DFT results

We ran r2SCAN+rVV10 on silicon monotelluride in R-3m, #166 and found that its D_calc is 5.00 g/cc, its energy above the lowest-energy combination of other phases is 135 meV per atom, its cohesion energy is 3.61 eV atom⁻¹ and its DOS(E_F) is 0.07 per eV per atom. When amorphous Hf82La18 oxide is calculated with r2SCAN+rVV10 (remark: a learned potential made the glass), the material density is 8.85 g/cc. We ran r2SCAN meta-GGA on HfTiV4 in R3m and found that its D_calc is 7.47 g/cc, its energy above the lowest-energy combination of other phases is 78 meV per atom, its cohesion energy is 4.88 eV atom⁻¹ and its DOS(E_F) is 1.37 per eV per atom. When CaAg2Au4 in I4/mmm, #139 is calculated with r2SCAN meta-GGA, the D_calc is 12.65 g/cc, the energy above the lowest-energy combination of other phases is 6 meV per atom, the cohesion energy is 3.45 eV atom⁻¹ and the DOS(E_F) is 0.33 per eV per atom.